Calculated properties

We ran r²SCAN+rVV10 on hexagonal BN(0001) on a cubic PbS(100) substrate, coincidence cell 3 and found that its work of separation per unit area is 0.266 J/m2, its minimum interfacial distance is 3.14 angstrom and its interface dipole is -0.132 eV. We ran r²SCAN+rVV10 on La10Ga5Cl4 (space group #140) and found that its G-modulus is 21.2 GPa, its elastic modulus is 55.5 GPa, its Poisson ratio is 0.31, its calculated density is 6.06 g/cm3, its modulus of hydrostatic compression is 48.1 GPa and its elastic anisotropy (universal index) is 0.72. When ordered Cs0.5RbNa1.5As (space group #166) is calculated with r²SCAN, the lowest Γ-point phonon frequency excluding acoustic modes (imaginary reported as negative) is -28.29 cm⁻¹. When hexagonal LiZnSb is calculated with r²SCAN (remark: signs depend on the cell's orientation), the electro-optic coefficient r33 is 6.81 pm/V, the electro-optic coefficient r13 is -2.91 pm/V and the electro-optic coefficient r51 is -1.35 pm/V.